monoclinic SrTe2 (space group C2/c, No. 15) by HSE12 => calculated E_g (direct) 1.070 eV
tetragonal Al2RhNi (space group P4/mmm, No. 123) by r²SCAN => electric field gradient V_zz at Al -0.24 ×10²¹ V/m², EFG asymmetry parameter η at the Al site 0.00, absolute value of the nuclear quadrupole coupling constant of aluminum 0.867 MHz, maximum aluminum nuclear quadrupole resonance (NQR) frequency 0.260 MHz
cubic Al2La6O (space group Fm-3m, No. 225), point defect Al_{La}^{×}, 36-atom cell, μ_i = μ_i(pure element) by r²SCAN (remark: doubtful) => ΔE_f 0.45 eV
rhombohedral Bi16AcGd15O48 (space group R3, No. 146) by r²SCAN => ΔE_f -2.45 eV per atom
monoclinic C4H4Br2O4 (space group P2_1/c, No. 14) by r²SCAN+rVV10 => VB1–VB2 splitting 0.02 eV
amorphous As–S (40 at.% As and 60 at.% S) by r²SCAN+rVV10 (remark: a learned potential made the glass) => ρ 3.09 g cm⁻³
monoclinic AuLa2P2O (space group C2/m, No. 12) by HSE06 with spin–orbit coupling => thermoelectric power of the undoped crystal along its least conducting principal axis at 300 K -224 μV/K, thermoelectric power of the undoped crystal along its least conducting principal axis at 600 K -234 μV/K, thermoelectric power of the undoped crystal along its least conducting principal axis at 900 K -242 μV/K
monoclinic ordered Mg0.25Cd0.75S0.5Te0.25Se0.25 (space group Cm, No. 8) by PBEsol (remark: doubtful) => one-third of the trace of the high-frequency dielectric tensor 6.597, mean long-wavelength refractive index 2.568
rhombohedral SnBaF6 (space group R-3, No. 148), point defect O_{F} by r²SCAN with HSE06 band edges => zero-phonon line energy E_ZPL for capture of a hole by the defect with charge -1 4.56 eV, relaxation energy E_rel (hole capture, initial charge -1) 1.61 eV, average phonon energy ⟨ħω⟩ for hole trapping at a defect of charge -1 42 meV, lower limit of the Huang-Rhys parameter for hole capture at q = -1 38.4, classical barrier height E_b for nonradiative h⁺ capture at q = -1 1.35 eV, emission peak energy for radiative hole capture in charge state -1 2.95 eV
Sb(01-12)/monolayer MoSi2N4 contact by r²SCAN+rVV10 with HSE06 band edges (remark: this method failed a lab check: a barrier's change between two contacts, against spectra) => n-type Schottky barrier height 0.485 eV, p-type Schottky barrier height 1.892 eV
amorphous Sn0.79Al0.07In0.07Zn0.07O1.86 by r²SCAN+rVV10 (remark: a learned potential made the glass; this method failed its lab check; its conductivities tend to be low) => κ at 300 K in the Allen-Feldman model 0.818 W m⁻¹ K⁻¹, thermal diffusivity at 300 K 0.329 mm²/s
Ti3Pd5 (space group P4/mmm), at 10 GPa by vdW-DF3-opt1 => volume 14.4 A^3/atom
tetragonal In2Ru (space group P4/mmm, No. 123), Ru-99 Mossbauer data by r²SCAN => isomeric shift of ruthenium referred to Ru metal -0.65 mm/s, Ru Mössbauer quadrupole coupling constant e²qQ -0.40 mm/s, electric field gradient V_zz at Ru -5.21 ×10²¹ V/m², EFG asymmetry parameter η at the Ru site 0.00
trigonal IrCo2TiSi5 (space group P3m1, No. 156), (0001) plane strained biaxially by -0.5% by LDA => calculated band gap 0.00 eV
LaMg2MnGaP4 (space group P21/m) by r²SCAN+rVV10 => volume 19.8 A^3/atom
orthorhombic Pd4Ge (space group Cmmm, No. 65) by HSEsol => electronic density of states near the Fermi level (within about 0.4 eV) 0.309 states/eV per atom
Hf2N2Te (space group P-3m1) by r²SCAN => volume 16.4 A^3/atom
cubic Ti4Zn3SrO12 (space group Im-3, No. 204) by r²SCAN => magnetic moment per atom 0.00 μB/atom
Cs2LuP2S7 (space group C2) by r²SCAN+rVV10 shifted to the HSE06 gap => real part of the refractive index at 589 nm with the electric field 24° off the a axis 2.17, refractive index at 589 nm for light polarized along b 2.25, refractive index n for 589 nm light polarised at 45° to the c axis 2.29
monoclinic ScSr2SbO6, point defect La_{Sr}, in the growth regime where the defect forms most readily by r²SCAN with HSE06 band edges => defect formation energy at mid-gap -0.27 eV
cubic AlIrMnTa (space group F-43m, No. 216), uniaxial strain ε = +1.5% along [111] by HSE06 => lowest optical phonon frequency at Γ (imaginary shown as negative) 170.4 cm-1
Tl2Ag2GeTe4 (space group Fmm2) by r²SCAN+rVV10 => mean Bader charge on thallium atoms 0.48 e, mean Bader charge on silver atoms 0.14 e, mean Bader charge on germanium atoms 0.45 e, mean Bader charge on tellurium atoms -0.42 e
monoclinic ordered ZnSnSb0.5P1.5 (space group C2, No. 5) by r²SCAN+rVV10 shifted to the HSE06 gap => calculated offset of the absorption onset above the band gap 0.14 eV, direct absorption onset at α = 10 μm⁻¹ 2.14 eV, linear absorption coefficient (direct transitions, 589 nm) 8.8 per μm, η_max of an ideal 0.5 μm thick solar cell (direct transitions only) 28.1 %
Al2SiTe (space group I-42d) by derived from diffusion Monte Carlo on cohesion (with LDA's fixed nodes) and from the RPA on formation and cohesion (on r²SCAN's orbitals) => RPA underestimate of E_coh 0.20 eV per atom
monoclinic InPd4Mn (space group C2/m, No. 12) by r²SCAN (remark: metallic, and in good metals electrons carry most of the heat) => ratio of bulk modulus to shear modulus 3.30, compressional wave velocity 4.48 km s⁻¹, S-wave velocity V_S 2.08 km s⁻¹, average acoustic velocity 2.35 km s⁻¹, Θ_D 279 K, minimum lattice thermal conductivity κ_min 0.77 W m⁻¹ K⁻¹
DyPtSb (space group F-43m) by optB86b-vdW+U => magnetic moment per atom 1.65 μB/atom
BaRh2Sb2 (space group P4/nmm) by r²SCAN => mass density 8.39 g cm⁻³
orthorhombic Ce2CmN3 (space group Immm, No. 71) by r²SCAN => Cm 5f PDOS per atom integrated over occupied states 7.1, occupied Cm 5f band center relative to the Fermi level -2.90 eV, per-atom electron population of the occupied N(2p) states 3.9, N 2p-band center vs. E_F (occupied states) -2.88 eV
brucite MgO2H2, mobile holes (h⁺) by r²SCAN with spin–orbit coupling => Seebeck coefficient at 300 K and a carrier concentration of 1e+18 cm⁻³ 754 μV/K, Seebeck coefficient at 300 K and a carrier concentration of 1e+19 cm⁻³ 556 μV/K, Seebeck coefficient at 300 K and a carrier concentration of 1e+20 cm⁻³ 359 μV/K, Seebeck coefficient at 300 K and a carrier concentration of 1e+21 cm⁻³ 171 μV/K
MgMnMo2N4 (space group P2/c), at 600 K by r²SCAN => lattice thermal conductivity along the a axis within a single 100 nm grain 3.8 W m⁻¹ K⁻¹, intragranular κ_lat along the b axis (grain size 100 nm) 14 W m⁻¹ K⁻¹, lattice thermal conductivity along the c axis within a single 100 nm grain 14 W m⁻¹ K⁻¹
orthorhombic Nb5Si3 (space group Fmmm, No. 69), point defect Bi_{Si} (site 3 of 3), site fraction 1/12 by r²SCAN+SOC (remark: doubtful: it includes the strain energy of another functional's geometry) => ΔE_sub 4.50 eV
orthorhombic OsTb2B6 (space group Pbam, No. 55) by r²SCAN => plasma frequency ω_p 1.62 eV, rms electron group velocity at E_F 3.92 ×10⁵ m/s, λ × ρ_0 79.1 ×10⁻¹⁶ Ω m², lowest free-carrier plasma energy 1.14 eV, ħω_p (max) 1.83 eV, ρλ product along the best axis 65.8 ×10⁻¹⁶ Ω m²